[r2SCAN meta-GGA] Zr4AgAu3 [P4mm]: minimum zirconium–gold bond distance d_min = 2.87 Å, minimum zirconium–silver bond distance d_min = 2.92 Å
[r2SCAN+rVV10] Rb4Ba2SnSb4 [Cc]: minimum tin–antimony bond distance d_min = 2.82 Å, minimum barium–antimony bond distance d_min = 3.52 Å, minimum rubidium–antimony bond distance d_min = 3.53 Å
[r2SCAN meta-GGA] SrMgAuSi2 [I-4m2]: shortest Si–Si distance = 2.36 Å, minimum gold–silicon bond distance d_min = 2.66 Å, minimum magnesium–silicon bond distance d_min = 2.66 Å, minimum strontium–silicon bond distance d_min = 3.29 Å
[r2SCAN meta-GGA] PdSnSe [Pca21]: minimum palladium–selenium bond distance d_min = 2.60 Å, minimum palladium–tin bond distance d_min = 2.65 Å
[r2SCAN meta-GGA] Ca3Mg8Zn3 [Immm]: minimum magnesium–zinc bond distance d_min = 2.74 Å, minimum calcium–zinc bond distance d_min = 3.13 Å, minimum calcium–magnesium bond distance d_min = 3.39 Å
[r2SCAN+rVV10] LiAgPuBr6 [P-31c]: minimum lithium–bromine bond distance d_min = 2.73 Å, minimum plutonium–bromine bond distance d_min = 2.76 Å, minimum silver–bromine bond distance d_min = 2.84 Å
[r2SCAN+rVV10] RbNiPaTe4 [P2_1/m]: minimum nickel–tellurium bond distance d_min = 2.46 Å, minimum protactinium–tellurium bond distance d_min = 2.96 Å, minimum rubidium–tellurium bond distance d_min = 3.53 Å
[r2SCAN meta-GGA] SrGaGe2 [P-3m1]: minimum gallium–germanium bond distance d_min = 2.52 Å, shortest Ge–Ge distance = 2.62 Å, minimum strontium–germanium bond distance d_min = 3.17 Å
[r2SCAN meta-GGA] MnRh14Pt [P4/mmm]: shortest Rh–Rh distance = 2.68 Å, minimum manganese–rhodium bond distance d_min = 2.69 Å, minimum rhodium–platinum bond distance d_min = 2.69 Å
[r2SCAN meta-GGA] Ca3H5Br [Cmcm]: minimum calcium–hydrogen bond distance d_min = 2.21 Å, minimum calcium–bromine bond distance d_min = 3.04 Å
[r2SCAN meta-GGA] Hf2FeAs2 [P6_3/mmc]: minimum iron–arsenic bond distance d_min = 2.33 Å, minimum hafnium–arsenic bond distance d_min = 2.73 Å
[r2SCAN+rVV10] K2MnP2S7 [P-1]: minimum phosphorus–sulfur bond distance d_min = 1.98 Å, minimum manganese–sulfur bond distance d_min = 2.34 Å, minimum potassium–sulfur bond distance d_min = 3.16 Å
[r2SCAN meta-GGA] Rh4IrGa5 [P4/mmm]: minimum rhodium–gallium bond distance d_min = 2.59 Å, minimum iridium–gallium bond distance d_min = 2.62 Å
[r2SCAN+rVV10] K3Tl3SnBr8 [R-3m]: minimum tin–bromine bond distance d_min = 3.00 Å, minimum potassium–bromine bond distance d_min = 3.24 Å, minimum thallium–bromine bond distance d_min = 3.31 Å
[r2SCAN meta-GGA] Nb2V4Zn3C3 [C2/c]: minimum vanadium–carbon bond distance d_min = 1.97 Å, minimum niobium–carbon bond distance d_min = 2.21 Å, shortest Zn–Zn distance = 2.57 Å
[r2SCAN+U] lanthanum cobalt manganite [C2/m]: minimum manganese–oxygen bond distance d_min = 1.91 Å, minimum cobalt–oxygen bond distance d_min = 2.04 Å, minimum lanthanum–oxygen bond distance d_min = 2.40 Å